Computed values

| Crystal | Space group | Functional | Te 5p contribution to N(EF) in states per eV per Te atom |
|---|---|---|---|
| EuGdAuTe3 | P2_1/m, no. 11 | r2SCAN+rVV10 | 0.009 |